Simulation summary

| crystal | symmetry | theory | result | observed |
|---|---|---|---|---|
| Pt$_{2}$B (platinum boride) | No. 14 | r²SCAN | D(E$_{F}$) with spin-orbit interaction 0.27 per eV per atom; cohesive energy with SOC 5.72 eV/atom | - |
| SnZnSbP | No. 9 | HSE06 | m$_{e}$* 0.06 mₑ | - |
| Cu(111) on TiC(001) (rock salt structure) | - | r2SCAN+rVV10 | interface separation energy 2.50 J m⁻²; min(W$_{sep}$, 2γ_metal) 2.50 J m⁻²; Young contact angle θ$_{Y}$ 69.5 °; equilibrium interface separation d$_{eq}$ 2.07 Å | Cu on TiC: work of adhesion 0.723 J/m² (ceramic, 1373 K, liquid Cu, after 180 min, literature surface tension, sessile drop contact angle) |
| AcBiO$_{4}$ (actinium bismuth oxide) | No. 36 | HSE06 | cell volume per atom 15.4 A^3/atom | - |